Computed values

[r2SCAN] InFeB2O6 in R-3, -2% uniaxial strain along [11-20] (remark: not the ground state): lowest ω_opt(Γ) (< 0 if imaginary) = 174.1 cm-1
[rVV10] Ir₃Zn in Cmmm: lowest ω_opt(Γ) (< 0 if imaginary) = 46.11 cm-1
[PBEsol] CsZn₄BiAs₂ in P4/mmm: lowest ω_opt(Γ) (< 0 if imaginary) = -36.26 cm-1
[HSE06] V₂IrC in R3m, +0.5% axial strain in the [112̄0] direction: lowest ω_opt(Γ) (< 0 if imaginary) = 132.6 cm-1
[MACE-MPA-0 (machine-learned potential)] Ti₂Pt₂Ag₂InAl in P4̄m2: lowest ω_opt(Γ) (< 0 if imaginary) = 28.18 cm-1
[PET-OMat-S (machine-learned potential)] Zr₃Co₂Ga₃ in P6̄2m: lowest ω_opt(Γ) (< 0 if imaginary) = 112.8 cm-1
[MACE-MPA-0 (machine-learned potential)] Sc₂AsS in R3̄m: lowest ω_opt(Γ) (< 0 if imaginary) = 153.5 cm-1
[HSE06+D3(BJ)] SnBr₂I₂ in C2/c, under 3 GPa: lowest ω_opt(Γ) (< 0 if imaginary) = 30.80 cm-1
[PBEsol] BaIrSiO6 in P312 (remark: doubtful): lowest ω_opt(Γ) (< 0 if imaginary) = 85.02 cm-1
[PBEsol] Y₆Co₄NiPd in I4/mmm, -2.4% axial strain in the [100] direction: lowest ω_opt(Γ) (< 0 if imaginary) = 63.33 cm-1
[PET-MAD-S 1.6 (machine-learned potential)] ZrWSn₂S₈ in C2/m: lowest ω_opt(Γ) (< 0 if imaginary) = 45.51 cm-1
[r2SCAN+D3(BJ)] K2NiF4-type Ba₂ZrO₄, under 6 GPa: lowest ω_opt(Γ) (< 0 if imaginary) = 96.92 cm-1, one-third of the trace of the high-frequency dielectric tensor = 4.207, zero-frequency electronic refractive index (directional average) = 2.051, birefringence (ne − no) = 0.041
[PBEsol] ZnHg3S4 in Amm2: lowest ω_opt(Γ) (< 0 if imaginary) = 19.65 cm-1
[PBEsol] Rb2NaAgTiSe4 in C222: lowest ω_opt(Γ) (< 0 if imaginary) = 15.10 cm-1, one-third of the trace of the high-frequency dielectric tensor = 4.711, zero-frequency electronic refractive index (directional average) = 2.171
[PET-OMAD-S (machine-learned potential)] Zr3Nb3C4 in C2: lowest ω_opt(Γ) (< 0 if imaginary) = 151.0 cm-1
[HISS] Fr₂BaSrF₆ in Fm3̄m, -2% (111) biaxial strain: lowest ω_opt(Γ) (< 0 if imaginary) = -62.03 cm-1
[r2SCAN] CdMg₃ZnS₂Te₃ in Cm, -0.8% (001) biaxial strain: lowest ω_opt(Γ) (< 0 if imaginary) = 45.22 cm-1, one-third of the trace of the high-frequency dielectric tensor = 5.419, zero-frequency electronic refractive index (directional average) = 2.328
[HISS] Li₃VTe₄ in P4̄3m: lowest ω_opt(Γ) (< 0 if imaginary) = 30.30 cm-1
[HSE06] L21 MnPd₂In, +1.5% (001) biaxial strain: lowest ω_opt(Γ) (< 0 if imaginary) = 101.3 cm-1
[PBEsol] ordered AlAs₀.₅Sb₀.₅ in R3m: lowest ω_opt(Γ) (< 0 if imaginary) = 56.68 cm-1
[PET-OMAD-S (machine-learned potential)] ZnSbAs in P3m1: lowest ω_opt(Γ) (< 0 if imaginary) = 71.02 cm-1
[PET-OMat-S (machine-learned potential)] TiIrRhCd in F-43m: lowest ω_opt(Γ) (< 0 if imaginary) = 151.2 cm-1
[MACE-MPA-0 (machine-learned potential)] C15 ZrCo₂: lowest ω_opt(Γ) (< 0 if imaginary) = 104.9 cm-1
[r2SCAN] PbZn₃S₂Te₂ in R3m, constrained to the CdZn₃S₂Te₂ lattice: lowest ω_opt(Γ) (< 0 if imaginary) = -25.10 cm-1
[B1WC] potassium diiodoaurate (KAuI₂) in C2/m: lowest ω_opt(Γ) (< 0 if imaginary) = 41.10 cm-1
[r2SCAN] Cd₄MgSeTe₄ in R3m: lowest ω_opt(Γ) (< 0 if imaginary) = 21.60 cm-1, average lattice thermal conductivity at 300 K = 4.387 W/mK, lattice thermal conductivity perpendicular to the c axis at 300 K = 4.720 W/mK, mean phonon thermal conductivity κph at 300 K, excluding phonon-isotope scattering = 4.465 W/mK
[SevenNet-0 (machine-learned potential)] VNbMoP₃ in R3, +0.8% (0001) biaxial strain: lowest ω_opt(Γ) (< 0 if imaginary) = 105.0 cm-1
[r2SCAN] RbKCa₂P₂ in P4mm: lowest ω_opt(Γ) (< 0 if imaginary) = 51.42 cm-1, average lattice thermal conductivity at 300 K = 1.626 W/mK, lattice thermal conductivity perpendicular to the c axis at 300 K = 2.067 W/mK, κL along the c axis at 300 K = 0.742 W/mK, mean phonon thermal conductivity κph at 300 K, excluding phonon-isotope scattering = 1.639 W/mK
[PBEsol] Ir₆Zn₃ZrAl₂ in Immm, +1.5% (100) biaxial strain, out-of-plane dimension fixed: lowest ω_opt(Γ) (< 0 if imaginary) = 81.85 cm-1
[r2SCAN] Rh₄AgLi in Pmmm, sheared by +3.6% between the [010] and [001] axes: lowest ω_opt(Γ) (< 0 if imaginary) = 73.79 cm-1
[PBEsol] Y2RuNi3 in R-3m: lowest ω_opt(Γ) (< 0 if imaginary) = 111.8 cm-1
[MACE-MPA-0 (machine-learned potential)] Ni₂AgSb in Fm3̄m: lowest ω_opt(Γ) (< 0 if imaginary) = 111.4 cm-1